DFT results

| Formula | Space group | Method | Result |
|---|---|---|---|
| AgCu2I4 | I-4 | OFR2 | volume of the conventional unit cell (Z = 2) 431.7 Å³; volume per atom 30.84 Å³ |
| Mo3ReS5Se3 | Pm | rev-vdW-DF2 | volume of the conventional unit cell 225.0 Å³; number of formula units Z 1 |